Calculations on cubic K4O12Pu3Zr (space group #229) with DFT-r2SCAN yield a formation energy from the elements of -2.8 eV/atom.

Calculations on monoclinic CaSe2Te2Y2 (space group #10) with r²SCAN+rVV10 shifted to the HSE06 gap yield a calculated absorption onset relative to the band gap of 0.36 eV, an absorption threshold for vertical transitions at α = 10 μm⁻¹ of 2.87 eV, a direct optical absorption coefficient α at λ = 589 nm of 1.0 per μm and a limiting efficiency of a 0.5-micrometre-thick solar cell based on the direct absorption spectrum of 19.5 %.

Calculations on orthorhombic NiSn6Y2 (space group #65) with DFT-r2SCAN yield a calculated E_gap of 0.0 eV.

With DFT-r2SCAN, we obtain for triclinic Ag2HPSe4 (space group #1) a CBM effective mass of 0.31 m₀.

With DFT-r2SCAN, we obtain for tetragonal EuGeHRh (space group #129) a saturation magnetisation μ_0M_s of 1.18 T and an electron spin polarisation at ε_F of 76 %.

Calculations on tetragonal Pt12TiZn3 (space group #123) with DFT-r2SCAN yield a mean interband ε″ (800–2500 nm) of 43.

Calculations on tetragonal Al4Cr (space group #87) (ferromagnetic) with DFT-HSE06 (remark: doubtful: it includes the strain energy of another functional's geometry) yield a formation energy from the elements of 0.1 eV/atom. As measured, Al4Cr (ε) has a formation enthalpy of -85.9 kJ/mol.

Calculations on monoclinic Al7MnO32W8 (space group #8) with r²SCAN+U yield a volume per atom of 10 Å³ per atom.

Calculations on orthorhombic cesium tantalate (space group #65) with SevenNet-0+D3(BJ) (machine-learned potential) (remark: without LO-TO splitting) yield a highest phonon wavenumber at q = 0 (without LO–TO splitting) of 703 cm^-1.

Calculations on triclinic C14H26MgO20S2 (space group #2) with r²SCAN+rVV10 yield a CBM effective mass of 22.00 m₀.

With DFT-r2SCAN, we obtain for HfAgSi (space group P-6m2) a Re(ε) at 633 nm of 3.7 and an ε″(633 nm) of 22.

With r²SCAN with HSE06 band edges, we obtain for interstitial Mg in diamond cubic Si (space group Fd-3m) (in the growth that favours it most) (remark: further charges may be stable) an energy of defect formation with the Fermi level at the gap centre of 2.16 eV.

With DFT-PBEsol, we obtain for monoclinic Al3InN4 (space group #6) a volume per atom of 12 Å³ per atom.

With DFT-r2SCAN, we obtain for Bi2(SeO3)2(SeO4) (space group C2/c) an energy above hull (E_hull) of 0.0 meV atom⁻¹, a crystal binding energy relative to isolated atoms of 3.71 eV/atom, a theoretical density of 6.00 g/cm^3 and a formation energy with SOC of -0.939 eV/atom.

With r²SCAN+rVV10, we obtain for Cs4PbGe3Br12 (space group Im-3m) a number of electrons in occupied 5p states per Cs atom of 6.0, a centroid of the occupied Cs 5p PDOS (E_VBM = 0) of -8.73 eV, a number of electrons in occupied 6s states per Pb atom of 1.9, a centroid of the occupied Pb 6s PDOS (E_VBM = 0) of -7.94 eV, a number of electrons in occupied 6p states per Pb atom of 1.5 and a number of electrons in occupied 4s states per Ge atom of 1.9.

Calculations on monoclinic AgBr4Ni (space group #10) with DFT-HSE06 yield a size of the largest magnetic moment inside any nickel atomic sphere of 1.65 Bohr magnetons, a size of the largest magnetic moment inside any bromine atomic sphere of 0.26 Bohr magnetons and a size of the largest magnetic moment inside any silver atomic sphere of 0.26 Bohr magnetons.

Calculations on the C_i defect in alpha-silicon nitride with DFT-HSE06 yield a (-2/0) defect level above the top of the valence band of 3.14 eV and a (-2/0) defect level below the bottom of the conduction band of 3.00 eV.

With r²SCAN+rVV10, we obtain for amorphous Hf58Al42 oxynitride with 50% N (remark: a learned potential made the glass) a density (d) of 7.692 g/cm^3, a Young's modulus E of 172.094 GPa, a mean cation coordination number of 5.163, an average bond length of 2.037 Å and a formation energy of -2.499 eV/atom.

With DFT-r2SCAN, we obtain for BaSr2(PO4)2 (space group R-3m) a volume per atom of 13 Å³ per atom.

Calculations on rhombohedral Ni2SiSr2 (space group #166) with r²SCAN+rVV10 yield an electric field gradient V_zz at Sr of -5.35 ×10²¹ V/m², an EFG asymmetry (Sr) of 0.00, a modulus of the strontium nuclear quadrupole coupling e²Qq/h of 39.4 MHz, a highest nuclear quadrupole resonance frequency of strontium of 6.57 MHz, an electric field gradient V_zz at Ni of 4.46 ×10²¹ V/m² and an EFG asymmetry (Ni) of 0.00.

Calculations on tetragonal PdRuTa2 (space group #123) with DFT-r2SCAN yield a mean interband ε″ (800–2500 nm) of 46.

With DFT-r2SCAN, we obtain for rock-salt strontium oxide an O rms vibrational amplitude per axis at 0 K of 6.1 pm, an O rms vibrational amplitude per axis at room temperature of 8.7 pm, a Sr rms vibrational amplitude per axis at 0 K of 3.9 pm and a Sr rms vibrational amplitude per axis at room temperature of 7.7 pm.

With r²SCAN with spin–orbit coupling, we obtain for monoclinic CuInMg2Se4 (space group #8) (remark: The undoped crystal's own electrons and holes change the coefficient by 10 μV/K or more up to 10¹⁸ per cm³ at 300 K, up to 10¹⁹ at 600 K and up to 10²⁰ at 900 K, and the second set's often at heavier doping and lower temperature too. Those values, of which some even have their sign reversed, hang on the gap, and on giving electrons and holes the same relaxation time. r2SCAN usually makes a gap too narrow. HSE06 gives these bands a gap of 1.02 eV) an intrinsic σ/τ at room temperature of 0.016 ×10¹⁸ per Ω m s, an intrinsic σ/τ at 600 K of 0.46 ×10¹⁸ per Ω m s and an intrinsic σ/τ at 900 K of 1.6 ×10¹⁸ per Ω m s.

With DFT-r2SCAN, we obtain for defect chalcopyrite ZnGa2Se4 (space group I-4) a phonon contribution to the Helmholtz free energy (T = 50 K) of 29 meV atom⁻¹, a phonon contribution to the Helmholtz free energy (T = 100 K) of 24 meV atom⁻¹, a phonon contribution to the Helmholtz free energy (T = 200 K) of 4 meV atom⁻¹, a phonon contribution to the Helmholtz free energy (T = 298 K) of -28 meV atom⁻¹, a phonon contribution to the Helmholtz free energy (T = 600 K) of -169 meV atom⁻¹ and a phonon contribution to the Helmholtz free energy (T = 1000 K) of -414 meV atom⁻¹.